* Al1 Cr1 Mn1 Ti1 in F-43m, cubic: DFT (r2SCAN) interband ε2 (0.5 eV) 16, interband ε2 (0.75 eV) 23, interband ε2 (1 eV) 29, interband ε2 (1.25 eV) 32, interband ε2 (1.5 eV) 30, interband ε2 (2 eV) 26
* Si2 W2 Y1 in I4/mmm, tetragonal: DFT (r2SCAN) interband ε2 (0.5 eV) 64, interband ε2 (0.75 eV) 41, interband ε2 (1 eV) 19, interband ε2 (1.25 eV) 19, interband ε2 (1.5 eV) 16, interband ε2 (2 eV) 18
* Mg3Rh2Pt in Cmmm: DFT (r2SCAN) interband ε2 (3 eV) 7.9, interband ε2 (5 eV) 5.4
* La1 Mg4 Pd2 in P4_2/mnm, tetragonal: DFT (r2SCAN) interband ε2 (3 eV) 7.7, interband ε2 (5 eV) 4.7
* Al1 Hf1 Rh2 in Fm-3m, cubic: DFT (r2SCAN) interband ε2 (3 eV) 12, interband ε2 (5 eV) 15
* BaPd2Si2 in Cmcm: DFT (r2SCAN) interband ε2 (3 eV) 7.6, interband ε2 (5 eV) 5.6
* Ca1 Ge2 Ir1 Ru1 in I-4m2, tetragonal: DFT (r2SCAN) interband ε2 (0.5 eV) 22, interband ε2 (0.75 eV) 15, interband ε2 (1 eV) 13, interband ε2 (1.25 eV) 18, interband ε2 (1.5 eV) 16, interband ε2 (2 eV) 17
* Nb6 Pd1 Rh1 in Pm-3, cubic: DFT (r2SCAN) interband ε2 (3 eV) 15, interband ε2 (5 eV) 13
* Cl6 N1 Sc4 in Pbam, orthorhombic: DFT (r2SCAN) interband ε2 (0.5 eV) 3.6, interband ε2 (0.75 eV) 4.7, interband ε2 (1 eV) 2.1, interband ε2 (1.25 eV) 2.2, interband ε2 (1.5 eV) 3.1, interband ε2 (2 eV) 7.7
* Cu15 La2 Zn2 in R-3m, rhombohedral: DFT (r2SCAN) interband ε2 (0.5 eV) 144, interband ε2 (0.75 eV) 78, interband ε2 (1 eV) 55, interband ε2 (1.25 eV) 34, interband ε2 (1.5 eV) 21, interband ε2 (2 eV) 11
* Au6 Mg8 Sc1 in R-3, rhombohedral: DFT (r2SCAN) interband ε2 (3 eV) 9.4, interband ε2 (5 eV) 4.7
* Ti5Si2C3 MAX phase: DFT (r2SCAN) interband ε2 (0.5 eV) 44, interband ε2 (0.75 eV) 18, interband ε2 (1 eV) 20, interband ε2 (1.25 eV) 24, interband ε2 (1.5 eV) 24, interband ε2 (2 eV) 19
* Se1 Te1 in I4/m, tetragonal: r²SCAN+rVV10 interband ε2 (3 eV) 20, interband ε2 (5 eV) 2.0
* ZrAl5 in Cmmm: DFT (r2SCAN) interband ε2 (0.5 eV) 77, interband ε2 (0.75 eV) 59, interband ε2 (1 eV) 44, interband ε2 (1.25 eV) 43, interband ε2 (1.5 eV) 38, interband ε2 (2 eV) 28
* Ca5Pd4Ag in P4/mmm: DFT (r2SCAN) interband ε2 (3 eV) 4.2, interband ε2 (5 eV) 3.4
* Ge1 La12 Si6 in Im-3, cubic: DFT (r2SCAN) interband ε2 (0.5 eV) 44, interband ε2 (0.75 eV) 42, interband ε2 (1 eV) 34, interband ε2 (1.25 eV) 30, interband ε2 (1.5 eV) 29, interband ε2 (2 eV) 22
* Ag1 B3 Pt6 in Cm, monoclinic: DFT (r2SCAN) interband ε2 (3 eV) 13, interband ε2 (5 eV) 8.0
* Al3 Pd1 Sc4 in P4/mmm, tetragonal: DFT (r2SCAN) interband ε2 (0.5 eV) 21, interband ε2 (0.75 eV) 35, interband ε2 (1 eV) 30, interband ε2 (1.25 eV) 30, interband ε2 (1.5 eV) 28, interband ε2 (2 eV) 23
* C1 Ge6 Ta10 in P-31m, trigonal: DFT (r2SCAN) interband ε2 (3 eV) 14, interband ε2 (5 eV) 12
* Ba1 In6 Ni1 in P4/mmm, tetragonal: DFT (r2SCAN) interband ε2 (3 eV) 15, interband ε2 (5 eV) 4.3
* In2 Y3 Zn1 in P-3m1, trigonal: DFT (r2SCAN) interband ε2 (0.5 eV) 13, interband ε2 (0.75 eV) 9.8, interband ε2 (1 eV) 26, interband ε2 (1.25 eV) 31, interband ε2 (1.5 eV) 35, interband ε2 (2 eV) 24
* RhRuTe4 in P21/c: DFT (r2SCAN) interband ε2 (0.5 eV) 20, interband ε2 (0.75 eV) 12, interband ε2 (1 eV) 5.6, interband ε2 (1.25 eV) 3.5, interband ε2 (1.5 eV) 8.5, interband ε2 (2 eV) 17
* Ag1 Au1 La1 Y1 in F-43m, cubic: DFT (r2SCAN) interband ε2 (3 eV) 5.9, interband ε2 (5 eV) 8.4
* K3Ag2F7 in Ccce: DFT (r2SCAN) interband ε2 (3 eV) 0.03, interband ε2 (5 eV) 0.04
* Hf1 Ir4 Zn2 Zr1 in P4/mmm, tetragonal: DFT (r2SCAN) interband ε2 (0.5 eV) 53, interband ε2 (0.75 eV) 46, interband ε2 (1 eV) 44, interband ε2 (1.25 eV) 41, interband ε2 (1.5 eV) 40, interband ε2 (2 eV) 22
* WRu3 in P-6m2: DFT (r2SCAN) interband ε2 (0.5 eV) 100, interband ε2 (0.75 eV) 61, interband ε2 (1 eV) 45, interband ε2 (1.25 eV) 41, interband ε2 (1.5 eV) 46, interband ε2 (2 eV) 42
* C1 N1 S2 Zr4 in P-3m1, trigonal: DFT (r2SCAN) interband ε2 (0.5 eV) 36, interband ε2 (0.75 eV) 24, interband ε2 (1 eV) 24, interband ε2 (1.25 eV) 28, interband ε2 (1.5 eV) 20, interband ε2 (2 eV) 13
* Ag2 Au4 Sb1 in I4/mmm, tetragonal: DFT (r2SCAN) interband ε2 (3 eV) 8.4, interband ε2 (5 eV) 5.3
* Al2 Ba1 Zn1 in R3m, rhombohedral: DFT (r2SCAN) interband ε2 (0.5 eV) 25, interband ε2 (0.75 eV) 67, interband ε2 (1 eV) 46, interband ε2 (1.25 eV) 25, interband ε2 (1.5 eV) 17, interband ε2 (2 eV) 25
* In6 Mg1 Ni1 Sr2 in P-3m1, trigonal: DFT (r2SCAN) interband ε2 (0.5 eV) 89, interband ε2 (0.75 eV) 51, interband ε2 (1 eV) 33, interband ε2 (1.25 eV) 25, interband ε2 (1.5 eV) 25, interband ε2 (2 eV) 19
* Ca2 Ir1 N1 Zn1 in P4/mmm, tetragonal: DFT (r2SCAN) interband ε2 (3 eV) 8.7, interband ε2 (5 eV) 3.4
* As3 Ge1 Sc4 in Pm-3m, cubic: DFT (r2SCAN) interband ε2 (0.5 eV) 27, interband ε2 (0.75 eV) 26, interband ε2 (1 eV) 14, interband ε2 (1.25 eV) 12, interband ε2 (1.5 eV) 11, interband ε2 (2 eV) 10